- AgInLi₂ [F-43m]: r²SCAN r2SCAN square-wire resistivity ρ (w = 8 nm, T = 300 K) 19.7 micro-ohm cm